With PET-OMat-S (machine-learned potential), we obtain for GeMoSi (P4/mmm) a cell volume V (Z = 2) of 86.59 Å³.

With DFT (r2SCAN), we obtain for FeSiU (Pnma) a cell volume V (12 atoms) of 198.6 Å³.

Calculations on Mo3Pt2W3 (C2) with DFT (r2SCAN) yield a unit cell volume of 250.3 Å³ and a number of formula units Z of 2.

With DFT (r2SCAN), we obtain for BaB2O3F2 (Pnc2) a cell volume (16 atoms) of 171.8 Å³.

Calculations on AgAuCd2 (Fm-3m) with PET-OMAD-S (machine-learned potential) yield a cell volume of 290.3 Å³ and a number of formula units Z of 4.

With DFT (r2SCAN), we obtain for HfCuGe2 (P4/nmm) a volume of the unit cell of 129.1 Å³ and a number of atoms in the cell of 8.

Calculations on F8GdMn2 (I-42m) with PBE+U yield a volume of the unit cell of 291.7 Å³ and a number of atoms in the cell of 22.

Calculations on GaLa4Mg (P4/mmm) with DFT (r2SCAN) yield a unit cell volume of 188.7 Å³, a number of atoms in the cell of 6 and a volume per atom of 31.45 Å³.

With PET-MAD-S 1.6 (machine-learned potential), we obtain for N6Nb2Ti3Zr (P4/mmm) a cell volume of 125.6 Å³ and a number of formula units Z of 1.

With PBE+D3(BJ), we obtain for 6H-CdI2 (P-3m1) a unit cell volume of 319.4 Å³ and a number of formula units Z of 3.

Calculations on Ga2HfO5 (C2/m) with hybrid DFT (HSE06) yield a cell volume of 413.8 Å³ and a number of atoms in the cell of 32.

Calculations on GeK2NpS4 (P2/m) with r²SCAN+rVV10 yield a unit-cell volume of 201.8 Å³ and a number of atoms in the cell of 8.

With hybrid DFT (HSE06), we obtain for LiNaPb2S3 (Cm) a unit cell volume of 368.5 Å³, a number of atoms in the cell of 14 and a volume per atom of 26.32 Å³.

With r²SCAN+rVV10, we obtain for SrIn2P2 (P63/mmc) a unit-cell volume of 261.0 Å³ and a number of formula units Z of 2.

Calculations on Ba3NBi (Pm-3m) with PET-OMat-S (machine-learned potential) yield a unit cell volume of 176.1 Å³, a number of formula units Z of 1 and a volume per atom of 35.22 Å³.

With PBEsol+D3(BJ), we obtain for BaGe2 (P-3m1) a unit cell volume (3 atoms) of 78.17 Å³.

With SevenNet-0 (machine-learned potential), we obtain for HLiNbO6Ta (R3) a volume of the unit cell (hexagonal axes, 30 atoms) of 298.9 Å³.

With DFT (r2SCAN), we obtain for CaC2-type BaO2 a cell volume V (Z = 2) of 99.54 Å³.

Calculations on BiSbNb2O8 (P-1) with DFT-PBEsol yield a unit cell volume (24 atoms) of 324.2 Å³.

Calculations on Ga4GeSTe6 (P-3m1) with r²SCAN+rVV10 yield a cell volume (12 atoms) of 313.0 Å³.

Calculations on ordered MgGe0.5Sn0.5 (I4/mmm) with SCAN+rVV10 yield a cell volume (8 atoms) of 165.7 Å³ and a volume per atom of 20.71 Å³.

Calculations on O7Pb3Ti2 (Imm2) with r²SCAN+rVV10 yield a unit cell volume of 331.7 Å³ and a number of atoms in the cell of 24.

With HISS, we obtain for CaMgAgLa (Imm2) a volume of the unit cell of 235.2 Å³ and a number of formula units Z of 2.

Calculations on AuBr4Na3 (I4/mmm) with PET-OMAD-S (machine-learned potential) yield a cell volume V (Z = 2) of 398.5 Å³.

Calculations on AgAuBInSe4 (I-4) with PET-OMat-S (machine-learned potential) yield a unit cell volume (16 atoms) of 383.7 Å³.

With DFT (r2SCAN), we obtain for La2YAlO6 (R-3) a volume of the unit cell (hexagonal axes) of 391.2 Å³, a number of formula units Z of 3 and a volume per atom of 13.04 Å³.

With rSCAN, we obtain for AlB2-type TaB2 (P6/mmm) a unit cell volume (Z = 1) of 27.39 Å³.

Calculations on InGaAl2SbAs3 (Cm) with MACE-MPA-0 (machine-learned potential) yield a conventional cell volume (16 atoms) of 338.1 Å³.

Calculations on Co3H4O9Si2 (P31m) with r²SCAN+rVV10 yield a unit cell volume (Z = 1) of 177.1 Å³.

With DFT (r2SCAN), we obtain for BHN2Sr2 (R-3m) a unit cell volume (hexagonal axes) of 336.4 Å³ and a number of formula units Z of 3.

Calculations on GeTiY (P4/nmm) with DFT-PBEsol yield a unit cell volume (6 atoms) of 122.0 Å³ and a volume per atom of 20.33 Å³.

With hybrid DFT (HSE06), we obtain for beta-AlH4Li a volume of the conventional unit cell of 211.4 Å³ and a number of formula units Z of 4.